DFT results

Ga2Te3 (gallium(III) telluride) (space group Cm) by DFT-HSE06 → theoretical energy gap including spin-orbit interaction 0.00 eV [observed: Ga2Te3 (sphalerite, F-43m): band gap 1.35 eV (298 K)]
Y4Ga5Ge2 (space group P2/m) by DFT-r2SCAN → partial DOS of Y 4d states at E_F per eV and Y atom 0.68, partial DOS of Ga 4s states at E_F per eV and Ga atom 0.051, partial DOS of Ga 4p states at E_F per eV and Ga atom 0.29, partial DOS of Ge 4s states at E_F per eV and Ge atom 0.015, partial DOS of Ge 4p states at E_F per eV and Ge atom 0.17
Cd5ZnSSe5 (space group P3m1), under biaxial strain of -3% in the (0001) plane, other dimensions fixed by DFT-r2SCAN (remark: doubtful: two programs disagree under PBEsol) → ΔE vs. the undeformed cell 20.26 meV per atom
YPtGe2 (space group Immm) by DFT-r2SCAN → magnetic moment 0.00 μB per atom
Sc2MgAg (space group P4/mmm) by DFT-r2SCAN (remark: metallic, and in good metals electrons carry most of the heat) → K/μ 1.54, v_l 5.37 km/s, transverse speed of sound 3.17 km/s, Debye-averaged speed of sound 3.51 km/s, characteristic Debye temperature Θ 378 K, minimum lattice contribution to the thermal conductivity 0.85 W m-1 K-1
chalcopyrite Ga0.5Al0.5P(1 1 0) surface by DFT-r2SCAN → surface energy γ 0.98 J/m^2
La2PdAu3As4 (space group P-4m2) by DFT-r2SCAN → DOS(E_F) 0.30 per eV per atom
Ca3Pt2 (space group P-3m1) by DFT-r2SCAN → L* 68, a* value 0.00, CIELAB yellow-blue coordinate b* 1, C* 1
MgBe2As2 (space group P-3m1) by DFT-HSE06 → theoretical VBM–CBM gap 0.96 eV
interface between WNi4 and AlGaAs2(110) by DFT-r2SCAN → γ_int 0.98 J/m^2
Sc2Rh5In (space group Pbam) by DFT-r2SCAN → In quadrupolar coupling constant C_Q (absolute value) 81.4 MHz, highest NQR transition frequency for In 13.5 MHz
FeNi5 (space group P-62m) by SevenNet-0 (machine-learned potential) → elastic stiffness coefficient c44 61.23 GPa, ν (Hill average) 0.329, aggregate compressional wave velocity V_P 5.536 km/s, transverse sound velocity v_t of the polycrystalline aggregate 2.793 km/s, Debye temperature (elastic) 421.1 K
amorphous Si80Ge12P8 oxide by r2SCAN+rVV10 (remark: a learned potential made the glass; the cells have voids) → harmonic c_V at 500 K 0.901 kJ/(kg K), harmonic c_V at 600 K 0.960 kJ/(kg K)
In2ThCl6 (space group P2_1/c) by DFT-HSE06 → theoretical smallest direct gap 4.40 eV, theoretical energy gap including spin-orbit interaction 4.24 eV, theoretical SOC-corrected minimum direct gap 4.36 eV
HfTaNb2 (space group Fm-3m) by DFT-PBEsol → ω_log 10.0 meV, defect-free London length λ_L 44 nm, clean-limit coherence length 8 nm, spread of SC gap Δ(k) over the FS 14 %, electron–phonon coupling constant times mean square phonon energy 341 meV²
R-3c Al2O3(01-12) covered by Pm-3m TbZn(110) by r2SCAN+rVV10 → minimum distance across the interface d_min 2.23 angstrom, dipole potential step across the interface 0.433 eV
Zn2VN3 (space group Cmc2_1) by DFT-r2SCAN → highest linear electro-optical (Pockels) coefficient 6.97 pm/V, maximum electro-optic figure of merit n³r 158 pm/V, highest n³r normalized by the relative permittivity in the field direction 9.14 pm/V
CuAsSe2 (space group Cm) by r2SCAN+rVV10 → electric field gradient V_zz at Cu 11.1 ×10²¹ V/m², EFG asymmetry parameter η at the Cu site 0.14, Cu quadrupolar coupling constant C_Q (absolute value) 59.0 MHz, highest NQR transition frequency for Cu 29.6 MHz, electric field gradient V_zz at As -16.7 ×10²¹ V/m², EFG asymmetry parameter η at the As site 0.07
Y4GaS3 (space group I4/mmm) by DFT-r2SCAN → sulfur 3p band centre (filled states only, Fermi level at zero) -5.02 eV
NaWO3 (space group Pm-3m) by r2SCAN+U → imaginary part of the interband dielectric function at 3 eV 0.06, imaginary part of the interband dielectric function at 5 eV 5.8
K2Fe(CO3)2 (space group C2/m) by r2SCAN+U → paramagnetic Curie temperature θ_p -50 K
ZnGa4P4S (space group R3m) by DFT-r2SCAN (remark: doubtful) → lattice thermal conductivity κ_L along c at 300 K 29.87 W m-1 K-1
La2MgNi16 (space group R3m) by DFT-r2SCAN → distance between the nearest magnesium and nickel atoms 2.37 angstrom, closest Ni–Ni contact distance 2.37 angstrom, distance between the nearest lanthanum and nickel atoms 2.87 angstrom
LiAl(NH2)4 (lithium tetraamidoaluminate) (space group P2_1/c) by r2SCAN+rVV10 → center-to-center distance between adjacent layers in the bulk 5.62 angstrom, d_min (interlayer, atom to atom) 2.30 angstrom